Ca$_{3}$Hf$_{3}$Ge$_{2}$C$_{2}$ (P-4m2, no. 115) by DFT-PBEsol → cell volume V 191.3 Å³, number of atoms in the cell 10, volume per atom 19.13 Å³
Cu$_{2}$AlGa$_{3}$O$_{8}$ (R-3m, no. 166) by DFT-r2SCAN → cell volume V (hexagonal axes, 42 atoms) 423.6 Å³
AlPSe$_{3}$ (C2/m, no. 12) by r²SCAN+D3(BJ) → cell volume V 512.5 Å³, number of atoms in the cell 20
Ra$_{3}$Sb$_{2}$O$_{8}$ (R-3m, no. 166) by DFT-r2SCAN → cell volume V (hexagonal axes, 39 atoms) 725.8 Å³
Ca$_{2}$Zn$_{2}$GeSn (P-6m2, no. 187) by SG4 → cell volume V 133.5 Å³, number of formula units Z 1
Sc$_{2}$Rh$_{4}$Pd$_{2}$B (I4/mmm, no. 139) by DFT-PBEsol → cell volume V 252.8 Å³, number of atoms in the cell 18
Tl2Hg2CdTe4 (Cc) by r²SCAN+rVV10 → cell volume V 1158 Å³, number of formula units Z 4
Tl$_{2}$Pu$_{2}$TeSe$_{6}$ (C2/m, no. 12) by r²SCAN+rVV10 → cell volume V 685.7 Å³, number of formula units Z 2
NbS3-I (P-1) by rev-vdW-DF2 → cell volume V (16 atoms) 304.1 Å³
Sc$_{5}$Co$_{4}$Cu (P4/mmm, no. 123) by DFT-r2SCAN (remark: doubtful: the cells may be in different spin or electronic states, so their differences needn't come from the stated change) → cell volume V (Z = 1) 153.1 Å³
C$_{8}$H$_{20}$Cu$_{2}$I$_{2}$N$_{4}$S$_{4}$ (P-1, no. 2) by rVV10 → cell volume V 487.4 Å³, number of atoms in the cell 40, volume per atom 12.19 Å³
Hf$_{2}$RuGa$_{2}$ (P4/mbm, no. 127) by DFT-r2SCAN → cell volume V (10 atoms) 169.7 Å³
wurtzite LaN by DFT-r2SCAN → cell volume V 87.33 Å³, number of atoms in the cell 4
Pr2Fe2O3Se2 (I4/mmm) by SevenNet-0 (machine-learned potential) → cell volume V (Z = 2) 320.2 Å³, volume per atom 17.79 Å³
Zr$_{2}$PdAu (Pmc2$_{1}$, no. 26) by DFT-r2SCAN → cell volume V (8 atoms) 157.4 Å³
K$_{3}$Rb$_{2}$AuO$_{2}$Te (P-4m2, no. 115) by DFT-HSE06 → cell volume V (Z = 1) 286.9 Å³
Ga$_{3}$AlAs$_{3}$Sb (Cm, no. 8) by GFN1-xTB (tight binding) → cell volume V 393.0 Å³, number of formula units Z 2
Ti$_{4}$In$_{2}$C (I4$_{1}$/amd, no. 141) by r²SCAN+rVV10 → cell volume V 452.1 Å³, number of formula units Z 4, volume per atom 16.15 Å³
PbCu$_{3}$S$_{2}$Se$_{2}$ (Fmm2, no. 42) by DFT-HSE06 → cell volume V 690.6 Å³, number of atoms in the cell 32, volume per atom 21.58 Å³
Cs2NaRhF6 (Fm-3m) by CHGNet 0.3.0 (machine-learned potential) → cell volume V 699.8 Å³, number of atoms in the cell 40
ordered ZnS$_{0.5}$Se$_{0.5}$ (P3m1, no. 156) by DFT-PBEsol → cell volume V (12 atoms) 249.5 Å³
RbTaN2 (R-3m) by DFT-r2SCAN → cell volume V (hexagonal axes) 175.4 Å³, number of atoms in the cell 12
BiMnF$_{5}$ (C2/c, no. 15) by r²SCAN+U → cell volume V (28 atoms) 367.4 Å³
CsNa$_{2}$P (Pmmn, no. 59) by DFT-HSE06 → cell volume V 255.7 Å³, number of formula units Z 2
Y6ZnTe3Se2 (C2/m) by r²SCAN+rVV10 → cell volume V (Z = 2) 640.1 Å³
Y$_{2}$IrB$_{6}$ (Pbam, no. 55) by DFT-r2SCAN → cell volume V (Z = 4) 386.6 Å³
Na$_{2}$PdO$_{2}$ (Immm, no. 71) by r²SCAN+rVV10 → cell volume V 132.7 Å³, number of atoms in the cell 10, volume per atom 13.27 Å³
Tl$_{2}$TeSe$_{4}$ (Cmcm, no. 63) by r²SCAN+rVV10 → cell volume V 815.4 Å³, number of formula units Z 4, volume per atom 29.12 Å³
ZrNiZn$_{5}$ (P4/mmm, no. 123) by DFT-r2SCAN → cell volume V (7 atoms) 108.9 Å³
Fr2Pd2Br3Cl3 (R-3m) by DFT-r2SCAN → cell volume V (hexagonal axes) 833.9 Å³, number of formula units Z 3, volume per atom 27.80 Å³
BaPt2In (R-3m) by DFT-r2SCAN → cell volume V (hexagonal axes) 310.9 Å³, number of formula units Z 3
Pd$_{8}$In (I4/mmm, no. 139) by DFT-r2SCAN → cell volume V (18 atoms) 277.5 Å³